Computed values

Y$_2$Zn$_2$AsSbO$_2$ (P4mm, No. 99) / PET-MAD-S 1.6 (machine-learned potential) / unit cell volume: 147.0 Å³ / number of formula units Z: 1 / volume per atom: 18.37 Å³
MgCdZnHgS4 (I-4) / r²SCAN0 / unit cell volume: 368.2 Å³ / number of atoms in the cell: 16
Ca$_2$Mg$_3$Rh$_2$ (C2/m, No. 12) / DFT (r2SCAN) / volume of the conventional unit cell (14 atoms): 304.6 Å³
CrTiTaC$_3$ (Imm2, No. 44) / HISS / unit cell volume (Z = 2): 121.7 Å³ / volume per atom: 10.14 Å³